Computed values

- SrBrCl [F-43m]: TASK calculated energy gap 7.31 eV
- HgCdSe<sub>2</sub> [Cm], valence-band holes: r²SCAN + SOC (remark: The undoped crystal's own electrons and holes change the coefficient by 10 μV/K or more up to 10¹⁹ per cm³ at 300 K, up to 10¹⁹ at 600 K and up to 10²⁰ at 900 K, and the second set's often at heavier doping and lower temperature too. Those values, of which some even have their sign reversed, hang on the gap, and on giving electrons and holes the same relaxation time. r2SCAN usually makes a gap too narrow. HSE06 gives these bands a gap of 0.54 eV) maximum S²σ/τ at 300 K 8.2 ×10¹⁰ W/(m K² s), maximum S²σ/τ at 600 K 26 ×10¹⁰ W/(m K² s), maximum S²σ/τ at 900 K 47 ×10¹⁰ W/(m K² s)
- Nb2ZnC [P63/mmc]: DFT-LDA density of states within about 0.2 eV of the Fermi energy 0.389 states/eV per atom
- BaLa<sub>2</sub>PtO<sub>5</sub> [P4/mbm], F substitutional on O (F<sub>O</sub>), site 2b, x/a = 0, y/b = 0, z/c = 0.5: r²SCAN with HSE06 band edges number of unpaired electrons (q = +1) 0.00, number of unpaired electrons (q = 0) 1, number of unpaired electrons (q = -1) 0.00
- KTlAl<sub>2</sub>I<sub>8</sub> [R-3]: r²SCAN+rVV10 energy above hull (E<sub>hull</sub>) 31 meV per atom, cohesive energy E<sub>c</sub> 2.78 eV atom⁻¹, mass per unit volume 4.26 g/cc, formation enthalpy with spin-orbit coupling -0.889 eV atom⁻¹
- Ta<sub>2</sub>MnRh [P4/mmm]: r²SCAN volume-normalised absorption cross-section of a small spherical particle in water over 400–700 nm 10 μm²/μm³, volume-normalised absorption cross-section of a small spherical particle in water over 700–1350 nm 4.8 μm²/μm³
- K3Mg2USe6 [C2/m]: r²SCAN+rVV10 magnetization M 0.00 μ_B/atom
- Mg<sub>24</sub>Zn<sub>4</sub>CrV<sub>3</sub>O<sub>32</sub> [I4/mmm]: r²SCANh calculated energy gap 1.62 eV
- Mg<sub>2</sub>Zn<sub>3</sub>Al [R-3m]: vdW-DF density of states within about 0.4 eV of the Fermi energy 0.314 states/eV per atom
- BaMn<sub>2</sub>F<sub>6</sub> [P-31m]: GGA-PBEsol m<sub>e</sub>* 0.53 m_0
- wurtzite AlN [P63mc], Si on Al's site next to interstitial N: PBE0 (remark: the host may rearrange around Si_Al–N_i(-2)) association energy (Si<sub>Al</sub><sup>+</sup> + N<sub>i</sub><sup>3-</sup> -> (Si<sub>Al</sub>–N<sub>i</sub>)<sup>2-</sup>, positive if bound) 2.01 eV
- Sc<sub>2</sub>FeGaC [P4/mmm]: r²SCAN lattice parameter a 4.532 Å, lattice constant c 3.625 Å, mass per unit volume 5.074 g/cc, mean NN distance 2.212 Å